Simulation summary

1. B₂NP (space group P-4m2, #115): GGA-PBEsol minimum optical phonon frequency ω_min at the Γ point (imaginary modes negative) 256.3 cm⁻¹
2. TiTaNbAl₅ (space group P4/mmm, #123): GGA-PBEsol minimum optical phonon frequency ω_min at the Γ point (imaginary modes negative) 136.1 cm⁻¹